DFT results

rhombohedral ordered AuIn₀.₅Al₀.₅ (R3̄m); DFT-r2SCAN; average partial charge on gold by Bader partitioning: -1.22 e; average partial charge on indium by Bader partitioning: 0.50 e; average partial charge on aluminum by Bader partitioning: 1.94 e
monoclinic KRbS₅ (Cm); PET-OMat-S (machine-learned potential); atomic volume: 34.0 Å^3/atom
hexagonal Ga₃Ir₂Sc₃ (P6̄2m); DFT-r2SCAN; density of states at the Fermi level: 0.47 per eV per atom
FeNi6Ge (P4/mmm), +0.8% uniaxial strain along [001]; DFT-PBEsol; atomic volume: 10.8 Å^3/atom
AgHf4N3 (R-3m); DFT-HSE06; theoretical energy gap: 0.00 eV
Ni2IrTe6 (P-31m); r²SCAN+rVV10; ħω_p: 4.08 eV; RMS Fermi velocity: 6.61 ×10⁵ m/s; ρλ: 21.2 ×10⁻¹⁶ Ω m²; lowest free-carrier plasma energy: 3.43 eV; ħω_p (max): 4.37 eV; ρλ along the most favorable axis: 19.0 ×10⁻¹⁶ Ω m²
hexagonal Au₂RhMg₃Y₃ (P6̄2m); DFT-r2SCAN; second-order elastic constant C11: 101 GPa; second-order elastic constant C12: 64.7 GPa; second-order elastic constant C13: 69.9 GPa; second-order elastic constant C33: 90.4 GPa; second-order elastic constant C44: 28.8 GPa
K2MoCl6 (C2/m); r²SCAN+U+rVV10 shifted to the HSE06 gap; theoretical optical absorption onset relative to Eg: 0.22 eV; absorption threshold for vertical transitions at α = 10 μm⁻¹: 2.52 eV; direct absorption coefficient at 589 nm: 0.0054 per μm; η_max of an ideal 0.5 μm thick solar cell (direct transitions only): 14.5 %
monoclinic CdF₄ (C2/m); r²SCAN+rVV10; Vzz at the Cd nucleus: 12.0 ×10²¹ V/m²; Cd-site field-gradient asymmetry parameter: 0.04
C5H6ClN3 (P21/c); r²SCAN+rVV10; distance to the convex hull: 318 meV atom⁻¹; cohesive energy (E_coh): 4.59 eV/atom; volumetric mass density: 1.66 g cm⁻³
In5PAs4 (I-4m2), +2.4% biaxial strain in the (001) plane; rev-vdW-DF2; theoretical energy gap: 0.00 eV
Eu(SeO3)Cl (Pnma), at 300 K; DFT-r2SCAN; 50% thermal conductivity accumulation frequency at 100 nm grain size: 39 cm⁻¹; 90% thermal conductivity accumulation frequency at 100 nm grain size: 159 cm⁻¹
rhombohedral MoUMg₂O₆ (R3); DFT-HSE06; theoretical direct band gap: 2.61 eV
triclinic CrCa₂N₃ (P1̄), (001) surface, outermost layer N, subsurface Ca, from the bulk band edges; DFT-HSE06; surface electron affinity χ: 2.61 eV
orthorhombic Au₃Ca₂Ba (Cmmm); DFT-r2SCAN; real dielectric function ε1(633 nm): -4.4; imaginary part of the relative permittivity at 633 nm: 4.8
HfTa2C3 (Immm); WC; N(E) within ~0.2 eV of EF: 0.275 states/eV per atom